Calculated properties

[r2SCAN] As4Hf3NiPd3 (Pm, No. 6): resistivity times mean free path along worst axis = 340 ×10⁻¹⁶ Ω m²
[r2SCAN] CrMgSe2 (P4/mmm, No. 123): resistivity times mean free path along worst axis = 28.3 ×10⁻¹⁶ Ω m²